{"formula": "Gd3GaO6", "sg": "Cmc21, orthorhombic", "xc": "r2SCAN, with HSE06's ε∞", "highest vibration at Γ, with the longitudinal shift [cm⁻¹]": 679, "largest principal refractive index": 1.97}